DFT results

PbCd2ZnSe4 (Cm) by r²SCAN -> orientationally averaged effective hole mass (harmonic average) 0.651 m0, relative energy vs. the Pm ordering with 62% heteroatomic pairs -8.251 meV atom⁻¹
triclinic C3H8Cl5N2NaO2Os (P-1, triclinic) by r2SCAN+rVV10 -> average atomic basin volume of chlorine from Bader analysis 29.3 Å3
tetragonal FePd2Mn5 (I4/mmm, tetragonal), at 1.5 GPa by GGA-PBEsol (remark: doubtful) -> reflectance R at λ = 589 nm 71.55 %, real part of the complex refractive index at 589 nm 3.127, 589 nm extinction coefficient 5.189, real part of the complex refractive index at 193 nm 1.012, 193 nm extinction coefficient 2.135
Ru2B3/zinc telluride (001) Schottky contact by r²SCAN -> specific interface energy γ_i 1.34 J m-2
tetragonal CaB2C2 (I4/mcm, tetragonal) by PET-OMat-S (machine-learned potential) -> bulk elastic modulus 128 GPa
tetragonal Y2NbRu5B2 (P4/mbm, tetragonal) by r²SCAN -> Y 4d PDOS at E_F (states/eV/Y atom) 0.29, Nb 4d PDOS at E_F (states/eV/Nb atom) 0.39, Ru 4d PDOS at E_F (states/eV/Ru atom) 0.71, B 2p PDOS at E_F (states/eV/B atom) 0.20
tetragonal SrGaAl (P4/nmm, tetragonal) by r²SCAN -> absorptive part of the interband relative permittivity at 3 eV 15, absorptive part of the interband relative permittivity at 5 eV 4.6
monoclinic Rb2Ba3Cu2Sb2S10 (C2/m, monoclinic) by r2SCAN+SOC (remark: The undoped crystal's own electrons and holes change the coefficient by 10 μV/K or more up to 10¹⁸ per cm³ at 900 K, and the second set's often at heavier doping and lower temperature too. Those values hang on the gap, and on giving electrons and holes the same relaxation time. r2SCAN usually makes a gap too narrow) -> intrinsic Seebeck coefficient at 900 K with DOS scattering -426 μV K⁻¹
CdSnSbP (Cc) by r2SCAN+SOC (remark: The undoped crystal's own electrons and holes change the coefficient by 10 μV/K or more up to 10¹⁸ per cm³ at 600 K and up to 10¹⁹ at 900 K, and the second set's often at heavier doping and lower temperature too. Those values, of which some even have their sign reversed, hang on the gap, and on giving electrons and holes the same relaxation time. r2SCAN usually makes a gap too narrow. HSE06 gives these bands a gap of 0.56 eV) -> intrinsic electrical conductivity in the most conductive direction divided by the relaxation time at 300 K 0.0070 ×10¹⁸ per Ω m s, intrinsic electrical conductivity in the most conductive direction divided by the relaxation time at 600 K 0.23 ×10¹⁸ per Ω m s, intrinsic electrical conductivity in the most conductive direction divided by the relaxation time at 900 K 0.89 ×10¹⁸ per Ω m s, second-largest eigenvalue of the σ/τ tensor at zero doping and 300 K 0.0043 ×10¹⁸ per Ω m s, second-largest eigenvalue of the σ/τ tensor at zero doping and 600 K 0.15 ×10¹⁸ per Ω m s, second-largest eigenvalue of the σ/τ tensor at zero doping and 900 K 0.61 ×10¹⁸ per Ω m s
LiLa4AuO8 (Cmmm), at 300 K by r²SCAN -> lattice thermal conductivity κ_L 4.9 W m⁻¹ K⁻¹, lattice thermal conductivity without isotope scattering 4.9 W m⁻¹ K⁻¹, lattice thermal conductivity including grain-boundary scattering (100 nm grains) 3.7 W m⁻¹ K⁻¹, lattice contribution to the thermal diffusivity 2.1 mm²/s, C_V per unit volume 2.35 MJ/(m³ K), heat-capacity-weighted anharmonic linewidth (% of frequency) 3.3
tetragonal calcium selenogallate (I422, tetragonal) by HSE -> calculated band-gap energy 2.63 eV
hexagonal Ba2Cu2PAs (P-6m2, hexagonal), +1.5% biaxial strain in the (10-10) plane by PET-OMAD-S (machine-learned potential) -> volume per atom 24.0 Å3/atom